DFT results

Si (silicon) (space group P2₁/m), (010) facet, slab thickness 5.8 Å, H-passivated by DFT-HSE06 → surface ionization energy 5.72 eV
Cd₂CaSrO₄ (space group Cmmm) by DFT-r2SCAN → quadrupole coupling size (Ca) 0.761 MHz, highest NQR line (Ca) 0.154 MHz, field gradient Vzz (Cd) -1.80 ×10²¹ V/m², field gradient's asymmetry (Cd) 0.50
InTeCl (indium telluride chloride) (space group P2₁/c) by r2SCAN+rVV10 → shear modulus 11.0 GPa, Young's modulus 27.4 GPa, Poisson ratio 0.25, density 4.98 g/cm³, hydrostatic bulk modulus 17.5 GPa, universal anisotropy index 0.90
In(NO₃)₃ (indium(III) nitrate) (space group Cc) by DFT-r2SCAN → elastic constant (C44) 15.6 GPa, elastic constant (C55) 13.4 GPa, elastic constant (C66) 10.4 GPa, elastic constant (C15) 2.1 GPa, elastic constant (C25) -8.0 GPa, elastic constant (C35) -0.5 GPa